Crystal, Symmetry, Functional, Ir 5d orbital occupancy per atom, DOS-weighted average of E − E_F over occupied Ir 5d states [eV], Br 4p orbital occupancy per atom, DOS-weighted average of E − E_F over occupied Br 4p states [eV]
La6RuIr2Br3, C2/m, r2SCAN+rVV10, 8.0, -2.71, 5.4, -5.50